DFT results

When Y₅Ag₄Al [#123] is calculated with DFT-r2SCAN, the real part of the dielectric constant at a wavelength of 633 nm is -3.8 and the Im(ε) at 633 nm is 13.
We ran DFT-r2SCAN on YMgTl [P-62m] and found that its real part of the dielectric constant at a wavelength of 633 nm is 0.39 and its Im(ε) at 633 nm is 28.
When ZrTa₂Ir₂Ga₂ [#166] is calculated with DFT-r2SCAN, the real part of the dielectric constant at a wavelength of 633 nm is 13 and the Im(ε) at 633 nm is 16.
When Sc₃CuGe₃ [#12] is calculated with DFT-r2SCAN, the real part of the dielectric constant at a wavelength of 633 nm is 7.2 and the Im(ε) at 633 nm is 18.
We ran DFT-r2SCAN on ZrNb₂B₆ [#191] and found that its real part of the dielectric constant at a wavelength of 633 nm is -10 and its Im(ε) at 633 nm is 14.
We ran DFT-r2SCAN on Tm₄RhIn [#216] and found that its real part of the dielectric constant at a wavelength of 633 nm is -0.75 and its Im(ε) at 633 nm is 15.
We ran DFT-r2SCAN on Ca₃Cu₂Si₃ [#63] and found that its real part of the dielectric constant at a wavelength of 633 nm is 4.0 and its Im(ε) at 633 nm is 17.
We ran DFT-r2SCAN on LuCr₂Si₂ [#139] and found that its real part of the dielectric constant at a wavelength of 633 nm is 6.9 and its Im(ε) at 633 nm is 28.
We ran DFT-r2SCAN on Ca₅Pd₄Zn [#123] and found that its real part of the dielectric constant at a wavelength of 633 nm is -11 and its Im(ε) at 633 nm is 6.8.
We ran DFT-r2SCAN on Ti₃Ru₄Zn [#166] and found that its real part of the dielectric constant at a wavelength of 633 nm is 23 and its Im(ε) at 633 nm is 33.
When SrZn₃Ga₂ [#12] is calculated with DFT-r2SCAN, the real part of the dielectric constant at a wavelength of 633 nm is -2.5 and the Im(ε) at 633 nm is 24.
When AgAuZn₃ [#62] is calculated with DFT-r2SCAN, the real part of the dielectric constant at a wavelength of 633 nm is -22 and the Im(ε) at 633 nm is 18.